Calculated properties

Crystal, Symmetry, Case, Method, Remark, Result, experiment
LaRh2Ga, #59, -, DFT (r2SCAN), -, energy above hull 77 meV/atom; cohesive energy 5.20 eV/atom; states at Fermi level 0.36 per eV per atom; unenhanced Sommerfeld coefficient 3.36 mJ/(mol K²); density 8.86 g/cm³, -
CaEuRh2Sn4, #38, -, DFT (r2SCAN), -, energy above hull 1 meV/atom; cohesive energy 4.23 eV/atom; states at Fermi level 0.47 per eV per atom; unenhanced Sommerfeld coefficient 8.96 mJ/(mol K²); density 7.98 g/cm³; formation energy with spin-orbit coupling -0.711 eV/atom, -
NbO (niobium monoxide), #221, "double counting: following, bands: r2scan, kelvin: 600", "r2SCAN+DMFT at 600 K, paramagnetic", -, "paramagnet's gap by DMFT 0.0 eV; mass enhancement by DMFT 1.11; electronic heat capacity coefficient γ by DMFT, per formula unit 2.2 mJ/(mol K²); paramagnet's largest lasting local moment along one axis by DMFT 0.12 μB; largest instantaneous local moment along one axis by DMFT 1.56 μB", "NbO (NaCl type, Pm-3m): band gap 0 eV (a metal, no gap); NbO (ordered defect NaCl, Pm-3m): Sommerfeld coefficient 2.48 mJ/(mol K²)"
CsCuNpS3, #63, -, r2SCAN+rVV10, -, isochoric heat capacity (50 K) 51.0 J/(mol K); isochoric heat capacity (100 K) 94.2 J/(mol K); isochoric heat capacity (200 K) 129.6 J/(mol K); isochoric heat capacity (298 K) 139.8 J/(mol K); isochoric heat capacity (600 K) 147.0 J/(mol K); isochoric heat capacity (1000 K) 148.8 J/(mol K), -
Fe2Sb3Te, #6, -, DFT (r2SCAN), -, energy above hull 76 meV/atom; cohesive energy 3.17 eV/atom; states at Fermi level 0.29 per eV per atom; unenhanced Sommerfeld coefficient 4.08 mJ/(mol K²); density 7.94 g/cm³; formation energy with spin-orbit coupling 0.035 eV/atom, -
La2Y2Ag, #139, -, DFT (r2SCAN), -, energy above hull 11 meV/atom; cohesive energy 3.92 eV/atom; states at Fermi level 0.91 per eV per atom; unenhanced Sommerfeld coefficient 10.80 mJ/(mol K²); density 5.99 g/cm³, -
ScNbMnFe, #131, -, PBEsol+DMFT, -, electronic heat capacity coefficient γ 18.992 mJ/(mol K²), -
SrMo2Si2C, #123, -, PBEsol+DMFT, -, electronic heat capacity coefficient γ 8.208 mJ/(mol K²), -
Ca3Ni2Si2, Pbcm, -, DFT (r2SCAN), -, energy above hull 15 meV/atom; cohesive energy 4.09 eV/atom; states at Fermi level 0.36 per eV per atom; unenhanced Sommerfeld coefficient 5.95 mJ/(mol K²); density 3.52 g/cm³, -
Ti2TaGe6, #21, -, PBEsol+DMFT, -, electronic heat capacity coefficient γ 7.425 mJ/(mol K²), -
Y5RhAg4, #123, -, DFT (r2SCAN), -, energy above hull 8 meV/atom; cohesive energy 4.18 eV/atom; states at Fermi level 0.63 per eV per atom; unenhanced Sommerfeld coefficient 14.7 mJ/(mol K²); density 7.07 g/cm³, -
Mg5RhCu4, #123, -, DFT (r2SCAN), -, energy above hull 61 meV/atom; cohesive energy 3.11 eV/atom; states at Fermi level 0.29 per eV per atom; unenhanced Sommerfeld coefficient 6.9 mJ/(mol K²); density 5.26 g/cm³, -
Pd2CuAl, #225, -, PBEsol+DMFT, -, electronic heat capacity coefficient γ 3.324 mJ/(mol K²), -
Ti2BP, #194, -, PBEsol+DMFT, -, electronic heat capacity coefficient γ 3.280 mJ/(mol K²), -
Ni12ZnGa3, #123, -, DFT (r2SCAN), -, energy above hull 6 meV/atom; cohesive energy 4.35 eV/atom; states at Fermi level 0.54 per eV per atom; unenhanced Sommerfeld coefficient 20.3 mJ/(mol K²); density 9.18 g/cm³, -
chalcopyrite CuInS2, I-42d, -, DFT (PBEsol), -, lowest optical phonon at the zone centre (negative if imaginary) 72.31 cm⁻¹; mean linear thermal expansion coefficient at 300 K 6.744 10⁻⁶/K; mean Grüneisen parameter at 300 K 0.836; heat capacity at constant pressure at 300 K 91.88 J/(mol K); entropy at 298.15 K 132.48 J/(mol K), -
PdTi3S6, #163, -, DFT (r2SCAN), -, energy above hull 0.0 meV/atom; cohesive energy 4.97 eV/atom; states at Fermi level 0.29 per eV per atom; unenhanced Sommerfeld coefficient 6.8 mJ/(mol K²); density 4.06 g/cm³, -
"iron-chromium-boron metallic glass (68 at.% Fe, 9 at.% Cr and 23 at.% B)", -, -, DFT (r2SCAN), a learned potential made the glass, vibrational entropy at 300 K 2.95 k_B per atom; zero-point energy 50.5 meV/atom, -
Gd3Pt, #62, -, DFT (r2SCAN), -, energy above hull 19 meV/atom; cohesive energy 5.13 eV/atom; states at Fermi level 0.86 per eV per atom; unenhanced Sommerfeld coefficient 8.08 mJ/(mol K²); density 9.58 g/cm³; formation energy with spin-orbit coupling -0.684 eV/atom, -
Ga2Te5, I4/m, -, DFT (PBEsol), -, mean linear thermal expansion coefficient at 300 K 12.69 10⁻⁶/K; thermal expansion coefficient across the c axis at 300 K 12.75 10⁻⁶/K; thermal expansion coefficient along the c axis at 300 K 12.57 10⁻⁶/K; mean Grüneisen parameter at 300 K 0.636; heat capacity at constant pressure at 300 K 170.59 J/(mol K); entropy at 298.15 K 310.73 J/(mol K), -
Zr3NiRh2Al3, #189, -, DFT (r2SCAN), -, energy above hull 0.0 meV/atom; cohesive energy 5.66 eV/atom; states at Fermi level 0.49 per eV per atom; unenhanced Sommerfeld coefficient 10.44 mJ/(mol K²); density 6.84 g/cm³, -
MnNiAs, #189, -, DFT (r2SCAN), -, vibrational entropy (50 K) 8.4 J/(mol K); vibrational entropy (100 K) 31.5 J/(mol K); vibrational entropy (200 K) 71.7 J/(mol K); vibrational entropy (298 K) 99.0 J/(mol K); vibrational entropy (600 K) 149.7 J/(mol K); vibrational entropy (1000 K) 187.5 J/(mol K), -
MgLaNiAl, #36, -, PBEsol+DMFT, -, electronic heat capacity coefficient γ 3.640 mJ/(mol K²), -
Pt4ZnAl3, I4/mmm, -, DFT (r2SCAN), -, energy above hull 80 meV/atom; cohesive energy 5.28 eV/atom; states at Fermi level 0.30 per eV per atom; unenhanced Sommerfeld coefficient 5.68 mJ/(mol K²); density 13.46 g/cm³; formation energy with spin-orbit coupling -0.884 eV/atom, -